Formula  Space group  System  Method  Remark  Result
HfBaOS₂  P4/mmm  -  DFT (r2SCAN)  -  hole mass (in the ab plane) 1.0 m_e; hole mass (along c) 2.3 m_e
stannite ZnCu₂SiS₄  -  -  DFT (r2SCAN)  -  electronic permittivity 6.76; ionic permittivity 2.31; refractive index 2.60; birefringence 0.080; reflectance below the gap 0.198; electronic polarisability 22.5 Å³ per formula unit
CuPdY₂  P2₁/m  -  DFT (r2SCAN)  -  quadrupole coupling size (Cu) 21.5 MHz; highest NQR line (Cu) 10.9 MHz
ZnCoO(PO4)  P-1  -  r2SCAN+U  -  electrons per atom (filled shells, O 2p) 5.1; band centre from the valence band top (filled shells, O 2p) -3.44 eV
P63/mmc Ti2AlC(0001) on R-3m Ca2Pt3O8(0001)  -  -  r2SCAN+rVV10  -  shortest distance across 1.98 Å
SnBi₃Ag₃S₈  R3̄m  -  DFT (r2SCAN)  -  mean on site force constant (Ag) 31 N/m; mean on site force constant (Bi) 89 N/m; mean on site force constant (Sn) 152 N/m; mean on site force constant (S) 78 N/m
TaCo  Pnma  -  DFT (r2SCAN)  -  field gradient Vzz (Ta) -14.4 ×10²¹ V/m²; field gradient's asymmetry (Ta) 0.35; quadrupole coupling size (Ta) 1101 MHz; highest NQR line (Ta) 233 MHz; field gradient Vzz (Co) 5.56 ×10²¹ V/m²; field gradient's asymmetry (Co) 0.41
Ti₂O₉P₂  P1̄  -  DFT (r2SCAN)  -  bulk over shear modulus 1.42; longitudinal sound speed 4.61 km/s; transverse sound speed 2.78 km/s; mean sound speed 3.07 km/s; Debye temperature 369 K; minimum lattice thermal conductivity 0.92 W/(m K)
Fm-3m BaSe(100) on Pm-3m SrZrO3(100)  -  -  r2SCAN+rVV10 with HSE06 band edges  -  valence offset (film less substrate) 1.38 eV; conduction offset (film less substrate) -0.798 eV
Cu₂Pt₃  P3̄m1  -  DFT (r2SCAN)  -  permittivity at 633 nm (ε1) -14; permittivity at 633 nm (ε2) 18
Mg₃Se₂S  Cc  substitutional lithium on the magnesium site, site 4a: 0.02 0.42 0.01  r2SCAN+rVV10 with HSE06 band edges  further charges may be stable  unpaired electrons (charge 0) 1; unpaired electrons (charge -1) 0.00
Si (100) (Fd3̄m)/MgIn₂S₄ (100) (Fd3̄m) interface  -  -  r2SCAN+rVV10 with HSE06 band edges  -  valence offset (film less substrate) 1.84 eV; conduction offset (film less substrate) 0.224 eV
AlGaY₄  C2/c  -  DFT (r2SCAN)  -  nearest neighbours (Y–Ga) 3.00 Å; nearest neighbours (Y–Al) 3.14 Å
Pt₂IrCo  R3m  -  DFT (r2SCAN)  -  formation energy 0.00 eV per atom
Ga₃V₂Ti  Cmmm  -  DFT (r2SCAN)  -  bulk modulus 122 GPa
monoclinic GaTe  C2/m  -  r2SCAN with spin–orbit coupling  -  undoped Seebeck coefficient (best conducting, 600 K) -708 μV/K; undoped Seebeck coefficient (best conducting, 900 K) -435 μV/K; undoped Seebeck coefficient (second, 600 K) 310 μV/K; undoped Seebeck coefficient (second, 900 K) 260 μV/K; undoped Seebeck coefficient (third, 600 K) -944 μV/K; undoped Seebeck coefficient (third, 900 K) -690 μV/K
ScK₃H₄F₂  P1̄  -  PET-MAD-S 1.6 (machine-learned potential)  -  elastic Debye temperature 314.3 K
Cu₂Zr₄O  Fd3̄m  -  DFT (r2SCAN)  -  shear modulus 64.3 GPa; Young's modulus 168 GPa; Poisson ratio 0.31; density 7.31 g/cm³; hydrostatic bulk modulus 144 GPa; universal anisotropy index 0.00
TaFeMg₂O₆  P2₁/m  -  r2SCAN+U  -  bulk over shear modulus 1.92; longitudinal sound speed 7.13 km/s; transverse sound speed 3.95 km/s; mean sound speed 4.40 km/s; Debye temperature 601 K; minimum lattice thermal conductivity 1.8 W/(m K)
InBiO₃  R3c  -  DFT (r2SCAN)  signs depend on the cell's orientation  piezoelectric stress coefficient (e15) 2.18 C/m²; piezoelectric stress coefficient (e22) 1.91 C/m²; piezoelectric stress coefficient (e31) 2.75 C/m²; piezoelectric stress coefficient (e33) 2.01 C/m²
NbBO₄  I4₁/amd  at 300 kelvin  DFT (r2SCAN)  -  cubic forces at classical thermal displacements percent of harmonic 10; four phonon percent of heat carrying phonons scattering 2; tunnelling percent of conductivity 1
MnSr₂GeSe₅  Cmc2₁  -  r2SCAN+rVV10  -  shear modulus 22.5 GPa; Young's modulus 57.6 GPa; Poisson ratio 0.28; density 5.00 g/cm³; hydrostatic bulk modulus 42.2 GPa; universal anisotropy index 0.58
AlPtFeMn  F4̄3m  -  DFT (PBEsol)  -  lowest optical phonon at the zone centre (negative if imaginary) 188.9 cm⁻¹
LaTa3O9  C2/m  N on O's site, site 8j at 0.01 0.24 0.77, in the growth that favours it most  r2SCAN with HSE06 band edges  further charges may be stable  formation energy with Fermi level at valence band top (charge +3) -1.42 eV; formation energy with Fermi level at valence band top (charge +2) -0.35 eV; formation energy with Fermi level at valence band top (charge +1) 1.11 eV; formation energy with Fermi level at valence band top (charge 0) 2.49 eV; formation energy with Fermi level at valence band top (charge -1) 4.11 eV